Simulation summary

When a (10$\bar{1}$1) slab of rhombohedral Mn$_{3}$VP$_{6}$O$_{24}$ (R3, rhombohedral) (terminated by half a plane of O over O and Mn and, on the other side, terminated by half a plane of O over O and PO) is calculated with r2SCAN, the surface energy averaged over both terminations is 1.06 J/m^2 and the mean tensile surface stress τ (in-plane average) is 0.3 N/m. We ran r2SCAN on a (0 1 0) slab of alpha′H-Ca$_{2}$SiO$_{4}$ (Pnma, orthorhombic) (terminated by half a plane of Ca over O) and found that its surface energy averaged over both terminations is 0.95 J/m^2, its occupied surface-state energy referenced to the valence band top is 0.12 eV, its energy separation of unfilled surface states below the conduction-band bottom is 1.02 eV and its mean tensile surface stress τ (in-plane average) is 1.0 N/m. When the (10-11) surface of Ti6Al2N (P-3m1) (ending in half a plane of Ti over 2 Ti and, on the other side, ending in half a plane of Ti over TiAl) is calculated with r2SCAN, the surface energy averaged over both terminations is 2.28 J/m^2 and the mean tensile surface stress τ (in-plane average) is 1.1 N/m. We ran r2SCAN on a (0001) slab of rhombohedral CuIr$_{2}$Ba (R3m, rhombohedral) (terminated by Cu over Ir and, on the other side, terminated by Ba over Ir) and found that its surface energy averaged over both terminations is 1.00 J/m^2 and its mean tensile surface stress τ (in-plane average) is 1.6 N/m. We ran r2SCAN on the (001) surface of ScNbIr2Sb2 (Pmn21) (ending in half a plane of Ir over Ir and NbSb and, on the other side, ending in half a plane of Ir over ScSb) and found that its surface energy averaged over both terminations is 1.94 J/m^2 and its mean tensile surface stress τ (in-plane average) is 1.1 N/m. When a (2 1 0) slab of cubic MoSrO$_{3}$ (terminated by SrO over MoO$_{2}$ and, on the other side, terminated by MoO$_{2}$ over SrO) is calculated with r2SCAN, the surface energy averaged over both terminations is 1.55 J/m^2 and the mean tensile surface stress τ (in-plane average) is 0.6 N/m. We ran r2SCAN on the (0001) surface of MoNiP2 (P63/mmc) (ending in Ni over P and, on the other side, ending in P over Mo) and found that its surface energy averaged over both terminations is 1.97 J/m^2 and its mean tensile surface stress τ (in-plane average) is 3.0 N/m.